Calculated properties

1. Ho4 P1 S3 (I4/mmm, no. 139): DFT-r2SCAN bulk modulus K 103 GPa
2. Ga1 Ir2 La2 (Cmce, no. 64): DFT-r2SCAN bulk modulus K 109 GPa